First-principles data

Pt₇V (I4/mmm, #139); r2SCAN meta-GGA; volume of the conventional unit cell 240.3 Å³; number of atoms in the cell 16
GdRb₃Si₂O₇ (P6₃/mmc, #194); r2SCAN meta-GGA; volume of the conventional unit cell (26 atoms) 429.3 Å³; volume per atom 16.51 Å³
Ni₂FeSm₄Si₈ (Pmm2, #25); DFT (PBE); volume of the conventional unit cell 267.1 Å³; number of atoms in the cell 15
AgKRb₂H₅ (I4/mcm, #140); r2SCAN meta-GGA; volume of the conventional unit cell 718.9 Å³; number of atoms in the cell 36; volume per atom 19.97 Å³
Zr3GeO8 (I-42m); MACE-MPA-0 (machine-learned potential); volume of the conventional unit cell 273.9 Å³; number of atoms in the cell 24
MgH₂CdO₂Cl₂ (P3m1, #156); TPSS; volume of the conventional unit cell (8 atoms) 116.3 Å³
KVCl3 (Pnma); r2SCAN+U+rVV10; volume of the conventional unit cell 468.8 Å³; number of atoms in the cell 20
Ga3P2Sb (I-4m2); DFT (PBEsol); volume of the conventional unit cell (12 atoms) 272.2 Å³
Mg₂CaSeS₂ (Immm, #71); DFT (PBEsol); volume of the conventional unit cell 241.7 Å³; number of formula units Z 2
AlCa₂Sr (P4mm, #99); r2SCAN+rVV10; volume of the conventional unit cell (4 atoms) 145.8 Å³; volume per atom 36.44 Å³
V3Nb3Pt2 (R32); SevenNet-0 (machine-learned potential); volume of the conventional unit cell (hexagonal axes) 380.1 Å³; number of atoms in the cell 24
Cu₂Pd₃Ge (Cmmm, #65); PET-MAD-S 1.6 (machine-learned potential); volume of the conventional unit cell 164.1 Å³; number of formula units Z 2